First-principles data

Q: What does r2SCAN give for Cu5Pt [P4/mmm, tetragonal]?
A: The unit-cell volume (6 atoms) is 72.87 Å³.

Q: What does vdW-DF-cx give for ordered MgS0.25Te0.75 [P3m1, trigonal]?
A: The unit-cell volume is 249.1 Å³ and the number of atoms in the cell is 8.